Experiment gives InN (hexagonal, P63mc) a standard entropy of 43.5 J/(mol K) (298 K). Experiment gives InN (wurtzite, P63mc) a linear thermal expansion coefficient of 3.8 10⁻⁶/K (298 K) and a heat capacity of 41.8 J/(mol K) (300 K). Within PET-OMAD-S (machine-learned potential), cubic indium mononitride (InN) is found to have an average linear thermal expansion coefficient at 300 K of 4.024 ppm/°C, a mode-averaged Grüneisen parameter at T = 300 K of 0.753, an isobaric heat capacity at 300 K of 39.36 J/(mol K) and an entropy at 298.15 K of 46.18 J/(mol K).
Experiment gives Mg (P63/mmc) at ambient pressure a linear thermal expansion coefficient of 25 10⁻⁶/K (single crystal, in the basal plane). Experiment gives Mg (hcp, P63/mmc) at ambient pressure a linear thermal expansion coefficient of 25 10⁻⁶/K (298 K) and a linear thermal expansion coefficient of 27.1 10⁻⁶/K (along c, 288 to 308 K, direct dilatometry). Experiment gives Mg (hexagonal, P63/mmc) at ambient pressure a Grüneisen parameter of 1.51 (298 K) and a heat capacity of 25.4 J/(mol K) (273 to 373 K). hcp elemental magnesium (Mg) in P6_3/mmc, No. 194 (at 2 GPa) was studied in PET-OMAD-S (machine-learned potential), where its lowest zone-center optical phonon frequency (negative if imaginary) equals 135.2 cm⁻¹, its average linear thermal expansion coefficient at 300 K equals 17.19 ppm/°C, its CTE perpendicular to c at 300 K equals 20.32 ppm/°C, its linear thermal expansion coefficient parallel to the c axis at 300 K equals 10.93 ppm/°C, its mode-averaged Grüneisen parameter at T = 300 K equals 1.237 and its isobaric heat capacity at 300 K equals 23.70 J/(mol K).
rhombohedral NaAcTe2 in R-3m, No. 166 (element: Na) was studied in r2SCAN, harmonic, where its r2SCAN ratio of the top to the bottom of the first phonon gap (1 if gapless) equals 1, its r2SCAN zero-point vibrational energy equals 16.6 meV per atom, its vibrational entropy S_vib at 298 K (r2SCAN) equals 192.4 J/(mol K), its average vibrational frequency of Na (r2SCAN) equals 109 cm⁻¹, its sodium mean force constant ⟨F⟩ calculated with r2SCAN equals 17 N/m and its square root of the one-axis MSD of sodium atoms at 0 K calculated with the r²SCAN functional equals 0.0841 Å.
cubic La4Ga3 in I-43d, No. 220 was studied in a learned potential, quasi-harmonic to first order, at constant pressure, on a structure that the potential relaxed and DFT didn't, where its molar heat capacity Cp at 300 K using a machine-learning force field equals 173.6 J/(mol K).